Computed values

time-dependent r2SCAN gives MoRe3Si4 (R3) a main peak of electron energy loss by TDDFT of 23.6 eV.